{"formula": "orthorhombic Y2GeTe7", "sg": "Cmm2", "xc": "r2SCAN+D4", "plasmonic quality factor −ε1/ε2 at 633 nm": 0.00, "reflectivity R(λ = 633 nm) [%]": 52, "fraction of incident solar radiation absorbed by a flat surface [%]": 45, "light transmittance τv of a layer of thickness 10 nm under daylight illumination [%]": 45}
{"formula": "BaCdBiP", "sg": "P4/nmm", "xc": "r2SCAN+rVV10", "plasmonic quality factor −ε1/ε2 at 633 nm": 0.00}